Calculated properties

Q: What does DFT-PBEsol give for Mo<sub>4</sub>Al<sub>3</sub> (space group No. 191)?
A: The N(E) within ~0.2 eV of E<sub>F</sub> is 0.561 states/eV per atom, the Hill-averaged shear modulus G<sub>H</sub> is 104.2 GPa, the modulus of elasticity (Hill average) is 267.4 GPa, the elastic constant C<sub>11</sub> is 344.4 GPa, the elastic constant C<sub>12</sub> is 130.0 GPa and the elastic constant C<sub>13</sub> is 114.8 GPa.

Task: estimate the vdW-DF-cx result for Mo<sub>5</sub>Nb<sub>3</sub> (space group No. 123).
Answer: N(E) within ~0.2 eV of E<sub>F</sub> 0.495 states/eV per atom

Q: What does DFT (r2SCAN) give for Pb<sub>7</sub>Bi<sub>2</sub> (space group No. 162) (-1.6% biaxial strain in the (0001) plane) (remark: doubtful: the k-mesh, or the interpolation on it, may be too coarse)?
A: The N(E) within ~0.2 eV of E<sub>F</sub> is 0.616 states/eV per atom, the ΔE vs. the undeformed cell is 4.290 meV/atom and the direction-averaged in-plane stress σ<sub>ip</sub> (positive for tension) is -1.180 GPa.

Task: estimate the r²SCAN+SOC result for SnSiC (space group No. 8).
Answer: N(E) within ~0.2 eV of E<sub>F</sub> 0.244 states/eV per atom

Task: estimate the DFT-PBEsol result for UCu<sub>2</sub>As<sub>2</sub> (space group No. 164).
Answer: N(E) within ~0.2 eV of E<sub>F</sub> 0.906 states/eV per atom, spin polarization near the Fermi level 99.52 % and maximum local spin moment 1.831 Bohr magnetons

Task: estimate the DFT (r2SCAN) result for Rh4Fe (space group R-3m) (at 4 GPa).
Answer: N(E) within ~0.2 eV of E<sub>F</sub> 1.199 states/eV per atom, spin polarization near the Fermi level -12.78 % and maximum local spin moment 3.090 Bohr magnetons

Task: estimate the MGGAC result for HfPdAgIn(110) surface (space group No. 216) (4.7 Å film).
Answer: N(E) within ~0.2 eV of E<sub>F</sub> 0.651 states/eV per atom

Task: estimate the WC result for ordered Ti<sub>1.5</sub>Hf<sub>1.5</sub>V (space group No. 71) (at 4 GPa).
Answer: N(E) within ~0.2 eV of E<sub>F</sub> 1.798 states/eV per atom

Q: What does DFT (LDA) give for Hf<sub>3</sub>Rh (space group No. 223)?
A: The N(E) within ~0.2 eV of E<sub>F</sub> is 1.133 states/eV per atom.

Task: estimate the DFT (LDA) result for Sr<sub>2</sub>Cu<sub>2</sub>Al (space group No. 166) (+1.2% biaxial strain in the (0001) plane).
Answer: N(E) within ~0.2 eV of E<sub>F</sub> 0.676 states/eV per atom

Q: What does WC give for Pt<sub>4</sub>Ag (space group No. 166)?
A: The N(E) within ~0.2 eV of E<sub>F</sub> is 1.354 states/eV per atom.

Task: estimate the DFT (r2SCAN) result for NbNi<sub>3</sub> (space group No. 59) (+1.5% shear strain between [010] and [100]).
Answer: N(E) within ~0.2 eV of E<sub>F</sub> 0.619 states/eV per atom, ΔE vs. the undeformed cell 0.521 meV/atom and shear stress τ 0.891 GPa